DFT results

Sr2Cu(SeO3)3 [P-1] by r2SCAN+U => crystal density 4.59 g/cm3, energy above the lowest-energy combination of other phases 3 meV atom⁻¹
Bi2MnSnS6 [P21] by r2SCAN+rVV10 => crystal density 5.59 g/cm3, energy above the lowest-energy combination of other phases 42 meV atom⁻¹, cohesive energy E$_c$ 3.61 eV/atom
monoclinic Ti$_8$O$_{15}$ [No. 12] by DFT (PBEsol) => crystal density 4.06 g/cm3, energy above the lowest-energy combination of other phases 9 meV atom⁻¹, Fermi-level density of states 0.24 per eV per atom
orthorhombic Mn$_3$TiBa$_2$As$_4$O$_2$ [No. 69] by DFT (PBEsol) (remark: not the ground state) => crystal density 6.285 g/cm3, avg. NN distance r$_{NN}$ 2.387 Å, a-axis length 7.802 Å, unit cell dimension b 8.085 Å, c 13.72 Å, mean Ti–neighbor distance (2 nearest neighbors) 1.973 Å
amorphous Ti–Hf–Nb–Al (51 at.% Ti, 26 at.% Hf, 18 at.% Nb and 5 at.% Al) by r2SCAN meta-GGA (remark: a learned potential made the glass) => mass per unit volume 7.875 g/cm3, mean coordination number 12.243, mean bond length 2.975 Å, ΔE$_f$ 0.095 eV/atom
trigonal PbCd$_2$S$_3$ [No. 164] by r2SCAN meta-GGA => crystal density 6.565 g/cm3, avg. NN distance r$_{NN}$ 2.779 Å, a-axis length 3.972 Å, c 9.776 Å, average distance from the Cd site to its 6 nearest neighbors 2.751 Å
calcite-type AlBO3 [R-3c] by r2SCAN+rVV10 => crystal density 3.63 g/cm3, energy above the lowest-energy combination of other phases -21 meV atom⁻¹, cohesive energy E$_c$ 6.71 eV/atom
monoclinic Al$_2$Ag$_{10}$La [No. 12], without spin polarization by r2SCAN meta-GGA => crystal density 8.75 g/cm3, cohesive energy E$_c$ 3.22 eV/atom, Fermi-level density of states 0.331 per eV per atom
trigonal IrMnLiO$_6$ [No. 162] by r2SCAN meta-GGA => crystal density 6.209 g/cm3, avg. NN distance r$_{NN}$ 1.919 Å, a-axis length 5.037 Å, c 8.523 Å
PaUTi [P-6m2] by DFT (PBEsol) => crystal density 15.03 g/cm3, energy above the lowest-energy combination of other phases 31 meV atom⁻¹, Fermi-level density of states 1.07 per eV per atom
hexagonal ZnTa [No. 194] by r2SCAN meta-GGA => crystal density 13.22 g/cm3, energy above the lowest-energy combination of other phases -2 meV atom⁻¹, cohesive energy E$_c$ 4.86 eV/atom, Fermi-level density of states 0.38 per eV per atom
monoclinic Co$_4$Nb$_5$Ge [No. 12] by r2SCAN meta-GGA => crystal density 8.81 g/cm3, energy above the lowest-energy combination of other phases 61 meV atom⁻¹, cohesive energy E$_c$ 5.68 eV/atom, Fermi-level density of states 0.80 per eV per atom
monoclinic SbP$_3$S$_2$Se$_4$ [No. 8] by rVV10 => crystal density 4.090 g/cm3, avg. NN distance r$_{NN}$ 2.364 Å, a-axis length 13.93 Å, unit cell dimension b 3.707 Å, c 9.409 Å, β (conventional cell) 96.38 deg
Cu2MgSiS4 [Pmn21] by r2SCAN+rVV10 => crystal density 3.47 g/cm3, cohesive energy E$_c$ 4.24 eV/atom; vs observed: density = 3.392 g/cm³ (orthorhombic, from X-ray cell)
wurtzite AgBr [P63mc] by r2SCAN+rVV10 => crystal density 5.24 g/cm3, energy above the lowest-energy combination of other phases 73 meV atom⁻¹, cohesive energy E$_c$ 2.67 eV/atom; vs observed: AgBr (Fm-3m): cohesive energy = 477 kJ/mol (heats of formation); AgBr (face centered cubic, Fm-3m): density = 6.47 g/cm³
Sr2RhPtZn6 [Fm-3m] by r2SCAN meta-GGA => crystal density 6.47 g/cm3